Computed values

[r²SCAN] monoclinic ytterbium oxyhydroxide: net spin moment = 0.0 μ_B/atom
[r²SCAN] BiNb3O9 (P2_1/m, monoclinic): C46 = -3.3 GPa
[r2SCAN with HSE06 band edges] In3S6Y (P2_1/m, monoclinic), sulfur interstitial (S(i)), in the growth regime where the defect forms most readily: formation energy in the +2 charge state with the Fermi level at the valence band maximum = -0.28 eV, formation energy in the +1 charge state with the Fermi level at the valence band maximum = 0.73 eV, formation energy in the 0 charge state with the Fermi level at the valence band maximum = 1.44 eV, formation energy in the -2 charge state with the Fermi level at the valence band maximum = 5.57 eV
[HSE] BeMgS2 (I-42d, tetragonal), vacancy on the beryllium sublattice (V(Be)): (0/-2) transition level above the valence band = 1.74 eV, (0/-2) transition level below the conduction band = 2.44 eV
[rev-vdW-DF2] disilicon tritelluride (P-31m, trigonal): net spin moment = 0.0 μ_B/atom
[HSE] tetragonal zirconium dioxide, interstitial iron atom (Fe(i)) (remark: further charges may be stable): zero-phonon energy for electron capture at a centre of charge +3 = 3.20 eV, reorganisation energy λ for electron capture by a centre of charge +3 = 1.01 eV, mean phonon energy of the q → q − 1 electron-capture transition with q = +3 = 71 meV, lower bound on the Huang–Rhys factor S for electron capture in charge state +3 = 14.1, classical barrier for nonradiative electron capture in the +3 charge state = 1.20 eV, PL peak position for radiative electron capture by the +3 charge state = 2.20 eV
[r2SCAN+U] CoO8Sr4Ta (Cmmm, orthorhombic): atomic volume = 13 Å^3/atom
[r²SCAN] Sc4Co3In (P4/mmm): calculated electronic band gap = 0.0 eV
[r²SCAN] O9Sr4Ta2 (P6_3/m, hexagonal): highest polar LO phonon frequency = 802 cm-1
[r2SCAN+rVV10] melt-quenched amorphous silicon-nitrogen-hydrogen (40 at.% Si, 55 at.% N and 5 at.% H, density 2.577 g/cm³) (remark: a learned potential made the glass; the glass is under strong stress; this method failed its lab check; its conductivities tend to be low): Allen–Feldman κ at 600 K = 1.57 W/(m K)
[r²SCAN] Sr2Ca2IrO6 (C2): B/G = 2.38, longitudinal wave speed cL = 5.47 km s⁻¹, vt = 2.84 km s⁻¹, average sound velocity = 3.18 km s⁻¹, T_Debye = 394 K, minimum phonon thermal conductivity = 1.1 W/(m K)
[HSE06 with spin–orbit coupling] Ag6S8TaV (P-4m2, tetragonal), holes: (PF/τ)_max (300 K) = 17 ×10¹⁰ W/(m K² s), (PF/τ)_max (600 K) = 40 ×10¹⁰ W/(m K² s), (PF/τ)_max (900 K) = 54 ×10¹⁰ W/(m K² s)
[r²SCAN] AlP2Ti6 (P-62m, hexagonal): minimum Ti–Al interatomic distance = 2.51 Å, minimum Ti–P interatomic distance = 2.51 Å
[r2SCAN+rVV10] I4/mcm Mo5Si3(110) on Fm-3m BaF2(110) (remark: this method failed a lab check: work of separation): W_sep = 0.721 J/m^2
[r2SCAN+rVV10] F5O2Ta (Imm2, orthorhombic): calculated density = 4.22 g/cm³
[r2SCAN+U] Co2FeO6Pa (R3, rhombohedral): hull distance = 70 meV atom⁻¹, calculated density = 7.14 g/cm³, formation energy per atom including spin-orbit coupling = -2.255 eV per atom
[HSE] Mg2PdSc (F-43m, cubic): lowest zone-center optical phonon frequency (negative if imaginary) = 93.71 cm-1
[r2SCAN+U] Cl2Ni3O10Se4 (C2/m, monoclinic): constant-volume specific heat capacity at 298 K = 0.516 J/(g K)
[r²SCAN] SrLa2HfO6 (R3): magnitude of CQ(Hf) = 548 MHz, position of the highest-frequency peak in the hafnium NQR spectrum = 117 MHz
[r2SCAN+rVV10] S3TiTl2 (P2_1/m, monoclinic): minimum Ti–S interatomic distance = 2.32 Å, minimum Tl–S interatomic distance = 2.91 Å
[GGA-PBEsol] ordered GaP0.5As0.25Sb0.25 (P-4m2, tetragonal): elastic stiffness c13 = 50.21 GPa, elastic stiffness c33 = 111.8 GPa, elastic stiffness c44 = 52.61 GPa, ν_VRH = 0.247, Vickers hardness HV from an empirical formula = 6.503 GPa, longitudinal sound velocity vl (polycrystalline) = 5.103 km s⁻¹
[r²SCAN] ordered PdGa0.75Al0.25 (R3, rhombohedral): C15 = -0.4 GPa
[r²SCAN] BaO3Pd (P6_3/mmc, hexagonal): E(VB) − E(VB−1) = 0.00 eV
[r²SCAN] InSb2Zr6 (P-62m, hexagonal): electric field gradient (EFG) Vzz at indium nuclei = -8.03 ×10²¹ V/m², In-site field-gradient asymmetry parameter = 0.00, magnitude of CQ(In) = 150 MHz, position of the highest-frequency peak in the indium NQR spectrum = 25.0 MHz, electric field gradient (EFG) Vzz at antimony nuclei = 5.38 ×10²¹ V/m², Sb-site field-gradient asymmetry parameter = 0.00